First-principles data

Ta$_{4}$FeP(001) surface (P4/mcc, No. 124), top layer a half-occupied layer of FeP, then 4 Ta by DFT-r2SCAN → tensile surface stress averaged over directions 3.1 N/m
Al$_{2}$SeS$_{2}$ (I4$_{1}$md, No. 109) by r²SCAN+rVV10 → gap slope with pressure -33.3 meV/GPa, computed gap slope with log volume 1.11 eV, computed least direct gap slope with log volume 2.32 eV, hydrostatic bulk modulus 33.3 GPa
Na3Tl3VI8 (R-3m) by r²SCAN+U+rVV10 → mean Bader basin volume (Na) 10.2 Å³, mean Bader basin volume (Tl) 33.6 Å³, mean Bader basin volume (V) 14.1 Å³, mean Bader basin volume (I) 50.5 Å³
BiAsSe3 (P21/m), electrons by HSE06 + spin-orbit coupling → highest power factor over relaxation time (300 K) 5.7 ×10¹⁰ W/(m K² s), highest power factor over relaxation time (600 K) 14 ×10¹⁰ W/(m K² s), highest power factor over relaxation time (900 K) 23 ×10¹⁰ W/(m K² s)
Mg$_{3}$AuGa$_{3}$ (C2/m, No. 12) by DFT-r2SCAN → energy of formation -0.28 eV/atom
NiCu$_{2}$Sn$_{4}$(010) surface (C2/m, No. 12), 4.1 Å film by HSE12 → computed band gap 0.00 eV
Y$_{4}$MgV$_{3}$O$_{12}$ (P-1, No. 2) by r²SCAN+U → rms displacement at 298 K (V, a) 0.058 Å, rms displacement at 298 K (V, b) 0.057 Å, rms displacement at 298 K (V, c) 0.057 Å, rms displacement at 298 K (O, a) 0.074 Å, rms displacement at 298 K (O, b) 0.072 Å, rms displacement at 298 K (O, c) 0.077 Å
VMn$_{2}$NiP$_{2}$ (Pmc2$_{1}$, No. 26) by DFT-r2SCAN → states at the Fermi level 0.14 per eV per atom
C7H14ClN10O6Pr (P-1) by r²SCAN+rVV10 → field gradient Vzz (Cl) -3.57 ×10²¹ V/m², field gradient's asymmetry (Cl) 0.97, quadrupole coupling size (Cl) 7.06 MHz, highest NQR line (Cl) 4.05 MHz
C$_{16}$H$_{22}$N$_{2}$O$_{20}$P$_{4}$Zn$_{3}$ (P-1, No. 2) by r²SCAN+rVV10 → layer thickness between outermost nuclei 8.69 Å, layer spacing in the crystal 7.18 Å, shortest contact between layers 1.57 Å
Hf$_{6}$FeSn$_{2}$ (P-62m, No. 189) by r²SCAN + spin-orbit coupling → spin magnetisation 0.06 T
Hf$_{2}$Fe$_{2}$Co$_{5}$ (Fmmm, No. 69) by r²SCAN + spin-orbit coupling → magnetic anisotropy constant 4.01 MJ/m³, magnetic anisotropy energy 0.42 meV per magnetic atom, magnetic anisotropy field 8.9 T, magnetic hardness parameter 1.99, bound on the energy product 254 kJ/m³, spin magnetisation 1.13 T
CaPb(BO$_{3}$)$_{2}$ (R-3, No. 148) by r²SCAN shifted to the HSE06 gap → refractive index at 589 nm (across c) 1.97, refractive index at 589 nm (along c) 1.82
Sc$_{4}$Rh$_{2}$PtZn (R-3m, No. 166) by DFT-r2SCAN → states at Fermi level with spin-orbit coupling 0.47 per eV per atom, cohesive energy with spin-orbit coupling 5.09 eV/atom
BaPbTeO$_{6}$ (P312, No. 149) by DFT-HSE06 → computed least direct gap 3.40 eV, computed band gap with spin-orbit coupling 3.37 eV, computed least direct gap with spin-orbit coupling 3.41 eV
Ni$_{3}$Cu$_{2}$Al$_{2}$ (C2/m, No. 12) by DFT-r2SCAN → colour CIELAB (L*) 82, colour CIELAB (a*) 1, colour CIELAB (b*) 8, colour CIELAB (C*) 8
TiMo$_{3}$Se$_{6}$Te$_{2}$ (Imm2, No. 44), Br dopant on a Se site (next to 3 Mo), 1 in 12 by HSE06+D3(BJ) → substitution energy 0.23 eV
CuSc5S8 (F-43m) by r²SCAN + spin-orbit coupling → valence split off energy 0.047 eV, valence spin splitting 0.00 meV, conduction spin splitting 0.00 meV
PbFCl-type PrOCl (P4/nmm, No. 129) by DFT-r2SCAN → strongest infrared line 344 cm-1, strongest infrared line's intensity 1181 km/mol, total infrared intensity 1767 km/mol, highest polar longitudinal frequency 545 cm-1
MgV$_{3}$O$_{6}$ (P1, No. 1) by r²SCAN+U → other spins edge below the valence band top 2.47 eV, other spins edge above the conduction band bottom 1.07 eV
Pd$_{2}$Pb (P6$_{3}$/mmc, No. 194) by WC → density of states within about 0.2 eV of the Fermi level 0.519 states/eV per atom
Pnma SnS(100) with a R-3m Bi$_{2}$Te$_{3}$(0001) overlayer by r²SCAN+rVV10 → work of separation 0.32 J/m², shortest distance across 3.64 Å
ScMoMn4 (F-43m) by DFT-r2SCAN → energy of formation 0.04 eV/atom
ZrSiSe (P4/nmm, No. 129) by DFT-PBEsol → energy of formation -1.18 eV/atom